DFT results

## ε-lutetium sulfide, absolute temperature 600 K
r²SCAN results
κ_L along a: 2.8 W/(m·K)
κ_L along b: 2.8 W/(m·K)
κ_lat (c axis): 3.6 W/(m·K)

## barium indium arsenide (Ba3In2As4) (C2/m, monoclinic), absolute temperature 300 K
r2SCAN+rVV10 results
κ_L along a: 0.92 W/(m·K)
κ_L along b: 2.5 W/(m·K)
κ_lat (c axis): 0.97 W/(m·K)